rhombohedral ordered Hg0.5Cd0.5Se (space group R3m, rhombohedral) by r2SCAN+rVV10 → formation energy from the elements -0.47 eV/atom
tetragonal CdAg2S4 (space group I41/a, tetragonal) by PBEsol → lowest Γ-point phonon frequency excluding acoustic modes (imaginary reported as negative) 44.58 cm^-1
rhombohedral AlLaO3 (space group R-3c, rhombohedral), La_i by HSE06 → E_ZPL (hole capture, initial charge +2) 4.01 eV, Franck–Condon shift for hole capture at charge +2 0.35 eV, mean phonon energy ħω for hole capture at q = +2 76 meV, lower limit of the Huang-Rhys parameter for hole capture at q = +2 4.6, classical hole capture barrier from the configuration coordinate diagram (initial charge +2) 9.42 eV, luminescence band maximum for radiative capture of a hole by the defect with charge +2 3.65 eV
Sr2Cu(PO4)2 (space group C2/m) by r²SCAN → Pugh's ratio B/G 2.36, longitudinal wave speed cL 5.47 km/s, vt 2.85 km/s, vm 3.19 km/s, Debye temperature θD 392 K, minimum lattice thermal conductivity 1.1 W/(m K)